Simulation summary

Calculations on p-type conduction in Ba2TeO5 (#15) with r2SCAN + spin-orbit coupling (remark: The holes are so heavy that they may hop rather than move in bands, which the calculation assumes) yield a highest power factor over relaxation time (300 K) of 13 ×10¹⁰ W/(m K² s), a highest power factor over relaxation time (600 K) of 18 ×10¹⁰ W/(m K² s) and a highest power factor over relaxation time (900 K) of 18 ×10¹⁰ W/(m K² s).

Calculations on CaMn2O4 marokite(010) (terminated by 2 O, with 2 Mn beneath) with r2SCAN+U yield a filled surface states above valence top of 0.60 eV, an empty surface states below conduction bottom of 0.39 eV and a tensile surface stress averaged over directions of -0.2 N/m.

With HSE, we obtain for Ag2Zn3Ga3 (#155) a bulk modulus of 78 GPa.

Calculations on Ca4Ga2Al (#166) with r²SCAN yield a nearest neighbours (Ca–Ga) of 3.11 Å and a nearest neighbours (Ca–Al) of 3.18 Å.

With HSEsol, we obtain for MgAl (Pm-3m) a density of states within about 0.2 eV of the Fermi level of 0.316 states/eV per atom and a mean Fermi velocity of 14.71 10⁵ m/s.

With r²SCAN, we obtain for YTiAs (#129) a plasma frequency of 3.32 eV, a rms Fermi velocity of 4.01 ×10⁵ m/s, a resistivity times mean free path of 18.6 ×10⁻¹⁶ Ω m², a lowest plasma frequency of 2.08 eV, a highest plasma frequency of 3.80 eV and a resistivity times mean free path along best axis of 14.3 ×10⁻¹⁶ Ω m².

With r²SCAN, we obtain for LiGaSi2O6 clinopyroxene (#15) a strongest infrared line of 858 cm-1, a strongest infrared line's intensity of 1301 km/mol, a total infrared intensity of 7514 km/mol and a highest polar longitudinal frequency of 1194 cm-1.

Calculations on monolayer SnO on Ru(10-10) with r2SCAN+rVV10 (remark: the sheet didn't stay whole) yield a unrelaxed work of separation of 2.406 J/m², a spacing of 2.123 Å, a work function of the contact of 4.842 eV and a change of vacuum level on adding the sheet of -0.399 eV.

With r2SCAN+rVV10, we obtain for TiNb2Se6 (#12) a resistivity times mean free path along worst axis of 84.8 ×10⁻¹⁶ Ω m².

With GGA-PBEsol, we obtain for a neutral vacancy on the barium sublattice in Ba2PdCu3Sb4 (#115) (30-atom host supercell) a density of states within about 0.4 eV of the Fermi level of 0.424 states/eV per atom.

Calculations on AcHS (#194) with r²SCAN yield an electron mass (in the ab plane) of 0.43 m_e and an electron mass (along c) of 0.42 m_e.

With r²SCAN, we obtain for SbO2F (Cc) (at 600 K) a cubic forces at classical thermal displacements percent of harmonic of 20, a four phonon percent of heat carrying phonons scattering of 9 and a tunnelling percent of conductivity of 8.

Calculations on Li3Ce2PuS6 (#12) with r²SCAN yield an energy above hull of 30 meV/atom, a cohesive energy of 4.81 eV/atom, a density of 4.58 g/cm³ and a formation energy with spin-orbit coupling of -1.997 eV/atom.

Calculations on Ba(O2)3 (#15) with HSE yield an electronic permittivity of 4.59, a refractive index of 2.14, a birefringence of 1.009, a reflectance below the gap of 0.132 and an electronic polarisability of 16.3 Å³ per formula unit.

With r²SCAN, we obtain for Rh(SO4)F (#2) a volume of 11.7 Å³/atom.

Calculations on LaNiPdGe2 (#129) with r²SCAN (remark: metallic, and in good metals electrons carry most of the heat) yield a bulk over shear modulus of 2.29, a longitudinal sound speed of 4.80 km/s, a transverse sound speed of 2.52 km/s, a mean sound speed of 2.82 km/s, a Debye temperature of 320 K and a minimum lattice thermal conductivity of 0.79 W/(m K).